DFT results

Within TM, Co2 Ir1 Nb1 (Fm-3m, no. 225) is found to have a volume of the unit cell of 212.8 Å³, a number of formula units Z of 4 and a volume per atom of 13.30 Å³.
Within MACE-MPA-0 (machine-learned potential), Pb3Mg3Se5Te (P3m1) is found to have a volume of the conventional unit cell of 412.4 Å³ and a number of atoms in the cell of 12.
Within r²SCAN, Al3 Sb3 Zr10 (Fmm2, no. 42) is found to have a conventional cell volume (64 atoms) of 1368 Å³.
chalcopyrite TlCuSe<sub>2</sub> was studied in r²SCAN+rVV10, where its cell volume (Z = 4) equals 404.0 Å³.
Ag1 Te2 Y1 (R-3m, no. 166) was studied in r²SCAN+rVV10, where its unit cell volume (hexagonal axes) equals 440.6 Å³ and its number of atoms in the cell equals 12.
Mo5 Ta1 (P-1, no. 2) was studied in HSE12s, where its volume of the conventional unit cell equals 94.23 Å³ and its number of atoms in the cell equals 6.
Within HSE06, Fe1 Ni4 Pd1 (F-43m, no. 216) is found to have a unit cell volume (Z = 4) of 289.1 Å³.
Within Stillinger-Weber (force field), HgTe (F-43m) is found to have a cell volume (8 atoms) of 269.6 Å³.
Nb5Pd4Au (P4/mmm) was studied in PET-OMAD-S (machine-learned potential), where its unit cell volume (10 atoms) equals 159.4 Å³.
GdCo2Ge2 (I4/mmm) was studied in r²SCAN, where its unit-cell volume equals 157.2 Å³, its number of atoms in the cell equals 10 and its volume per atom equals 15.72 Å³.
Within r²SCAN, Pt (Fm-3m) is found to have a unit cell volume of 61.16 Å³ and a number of atoms in the cell of 4.
TiTaNbMo3 (Cmm2) was studied in HSE06, where its unit-cell volume (Z = 2) equals 194.8 Å³.
Within HSE12+SOC, Ag1 Ca6 Pt1 (Amm2, no. 38) is found to have a cell volume V (Z = 2) of 535.5 Å³.
Cd3 Te4 Zn1 (P-43m, no. 215) was studied in PBE, where its unit cell volume equals 273.0 Å³, its number of formula units Z equals 1 and its volume per atom equals 34.12 Å³.
Within r²SCAN, Fe1 Pt9 Sc2 (P4/mmm, no. 123) is found to have a cell volume of 184.8 Å³ and a number of atoms in the cell of 12.
ordered ThNBr<sub>0.25</sub>Cl<sub>0.75</sub> (I4mm, no. 107) was studied in r²SCAN, where its cell volume (24 atoms) equals 480.7 Å³.
Within r²SCAN, Al4 Fe1 Y1 (Pmma, no. 51) is found to have a volume of the conventional unit cell (Z = 2) of 205.3 Å³.
ordered Si<sub>0.25</sub>Ge<sub>0.75</sub> (P3m1, no. 156) was studied in GFN1-xTB (tight binding), where its unit-cell volume equals 189.7 Å³ and its number of atoms in the cell equals 8.
Within r²SCAN, Ir1 Pd5 (P-6m2, no. 187) is found to have a unit cell volume of 89.22 Å³ and a number of formula units Z of 1.
Within PBE, Al4 Ba1 (I4/mmm, no. 139) is found to have a volume of the conventional unit cell of 237.6 Å³, a number of atoms in the cell of 10 and a volume per atom of 23.76 Å³.
YTaBr2Cl6 (P1) was studied in PBE+D3(BJ), where its cell volume V equals 293.2 Å³, its number of formula units Z equals 1 and its volume per atom equals 29.32 Å³.
Within r²SCAN, As1 B1 Nb2 (P-6m2, no. 187) is found to have a cell volume V of 62.56 Å³ and a number of formula units Z of 1.
Within r²SCAN, Cd6 S2 Se1 Te3 (P3m1, no. 156) is found to have a unit cell volume (12 atoms) of 368.3 Å³.
TiNbS4 (P-4m2) was studied in MACE-MPA-0 (machine-learned potential), where its unit-cell volume (6 atoms) equals 109.5 Å³ and its volume per atom equals 18.26 Å³.
CaY2O2 (I4/mmm) was studied in r²SCAN, where its unit cell volume equals 263.2 Å³ and its number of atoms in the cell equals 10.
Ti8C4N (R-3m) was studied in r²SCAN, where its unit cell volume (hexagonal axes, 39 atoms) equals 474.2 Å³.
Within r²SCAN+rVV10, O1 Sc2 Zr1 (Cmmm, no. 65) is found to have a cell volume of 139.6 Å³, a number of formula units Z of 2 and a volume per atom of 17.44 Å³.
Cr1 Ga2 S4 (P-3m1, no. 164) was studied in r²SCAN+rVV10, where its volume of the unit cell (Z = 1) equals 141.4 Å³.
O2 Pt1 (Pnnm, no. 58) was studied in r²SCAN, where its unit cell volume (18 atoms) equals 208.8 Å³.
Within PBEsol, ordered Mg<sub>3</sub>Sb<sub>1.5</sub>As<sub>0.5</sub> (R-3m, no. 166) is found to have a unit-cell volume (hexagonal axes, 30 atoms) of 820.4 Å³.
Within BEEF-vdW, Au1 Cl1 S2 (C222<sub>1</sub>, no. 20) is found to have a unit cell volume (Z = 4) of 448.0 Å³.
Cd1 S1 Sn1 Te1 (Pmmn, no. 59) was studied in PBEsol, where its volume of the unit cell (Z = 2) equals 202.1 Å³.